First-principles data

At the DFT-r2SCAN level, Fe2PtGe (space group P4/mmm) shows a bare intraband plasma frequency ħω_p of 5.79 eV, a smallest principal Drude plasma energy ħω_p of 4.72 eV, a lowest plasmon excitation energy of 17.96 eV, a negative of the ratio of the real to the imaginary part of the permittivity at 633 nm of 0.19, a solar absorptance at zero transmittance of 40 % and a fraction of daylight transmitted by a 10-nm-thick film of 31 %.
According to r2SCAN+rVV10, AgBi2SnSe4 (space group P2/m) has a bare intraband plasma frequency ħω_p of 3.89 eV, a smallest principal Drude plasma energy ħω_p of 3.06 eV, a lowest plasmon excitation energy of 15.76 eV, a solar absorptance at zero transmittance of 43 %, a fraction of daylight transmitted by a 10-nm-thick film of 13 % and a hyperbolic bandwidth of 0.12 eV.
At the DFT-r2SCAN level, orthorhombic Mg₆Pt₂Au (space group Immm, No. 71) shows a bare intraband plasma frequency ħω_p of 6.24 eV, a smallest principal Drude plasma energy ħω_p of 6.19 eV, a lowest plasmon excitation energy of 7.55 eV, a negative of the ratio of the real to the imaginary part of the permittivity at 633 nm of 1.0, a solar absorptance at zero transmittance of 27 % and a fraction of daylight transmitted by a 10-nm-thick film of 26 %.
According to DFT-r2SCAN, YRh2Ga3 (space group P6/mmm) has a bare intraband plasma frequency ħω_p of 4.46 eV, a smallest principal Drude plasma energy ħω_p of 3.60 eV, a lowest plasmon excitation energy of 15.03 eV, a negative of the ratio of the real to the imaginary part of the permittivity at 633 nm of 0.13, a solar absorptance at zero transmittance of 41 % and a fraction of daylight transmitted by a 10-nm-thick film of 37 %.
At the DFT-r2SCAN level, trigonal Zr₆C₂N (space group P3̄1m, No. 162) shows a bare intraband plasma frequency ħω_p of 3.21 eV, a smallest principal Drude plasma energy ħω_p of 2.74 eV, a lowest plasmon excitation energy of 16.51 eV, a solar absorptance at zero transmittance of 53 %, a fraction of daylight transmitted by a 10-nm-thick film of 38 % and a hyperbolic bandwidth of 0.00 eV.
At the DFT-r2SCAN level, Y3In5 (space group Cmmm) shows a bare intraband plasma frequency ħω_p of 3.91 eV, a smallest principal Drude plasma energy ħω_p of 3.82 eV, a lowest plasmon excitation energy of 12.31 eV, a negative of the ratio of the real to the imaginary part of the permittivity at 633 nm of 0.14, a solar absorptance at zero transmittance of 37 % and a fraction of daylight transmitted by a 10-nm-thick film of 21 %.
According to DFT-r2SCAN, Ba2Ag3Ga5 (space group P-4m2) has a bare intraband plasma frequency ħω_p of 4.65 eV, a smallest principal Drude plasma energy ħω_p of 2.64 eV, a lowest plasmon excitation energy of 10.45 eV, a negative of the ratio of the real to the imaginary part of the permittivity at 633 nm of 0.46, a solar absorptance at zero transmittance of 36 % and a fraction of daylight transmitted by a 10-nm-thick film of 27 %.
At the DFT-r2SCAN level, orthorhombic Y₃Ru₃Ga₈ (space group Immm, No. 71) shows a bare intraband plasma frequency ħω_p of 2.93 eV, a smallest principal Drude plasma energy ħω_p of 2.15 eV, a lowest plasmon excitation energy of 14.54 eV, a solar absorptance at zero transmittance of 44 %, a fraction of daylight transmitted by a 10-nm-thick film of 28 % and a hyperbolic bandwidth of 0.00 eV.
At the DFT-r2SCAN level, monoclinic MgAu₂ (space group C2/m, No. 12) shows a bare intraband plasma frequency ħω_p of 7.67 eV, a smallest principal Drude plasma energy ħω_p of 7.17 eV, a negative of the ratio of the real to the imaginary part of the permittivity at 633 nm of 1.2, a solar absorptance at zero transmittance of 20 %, a fraction of daylight transmitted by a 10-nm-thick film of 29 % and a hyperbolic bandwidth of 0.00 eV.
At the DFT-r2SCAN level, tetragonal Mg₄PdZn (space group I422, No. 97) shows a bare intraband plasma frequency ħω_p of 6.46 eV, a smallest principal Drude plasma energy ħω_p of 6.06 eV, a lowest plasmon excitation energy of 10.92 eV, a negative of the ratio of the real to the imaginary part of the permittivity at 633 nm of 1.8, a solar absorptance at zero transmittance of 19 % and a fraction of daylight transmitted by a 10-nm-thick film of 28 %.
According to DFT-r2SCAN, NaCl3 (space group Pm-3n) has a bare intraband plasma frequency ħω_p of 4.63 eV, a lowest plasmon excitation energy of 3.36 eV, a width of the transparency window above the plasmon of 4.53 eV, a negative of the ratio of the real to the imaginary part of the permittivity at 633 nm of 3.5, a solar absorptance at zero transmittance of 21 % and a fraction of daylight transmitted by a 10-nm-thick film of 85 %.
At the DFT-r2SCAN level, Sc3CuAg2 (space group P4/mmm) shows a bare intraband plasma frequency ħω_p of 4.96 eV, a smallest principal Drude plasma energy ħω_p of 4.89 eV, a lowest plasmon excitation energy of 11.56 eV, a negative of the ratio of the real to the imaginary part of the permittivity at 633 nm of 0.36, a solar absorptance at zero transmittance of 41 % and a fraction of daylight transmitted by a 10-nm-thick film of 53 %.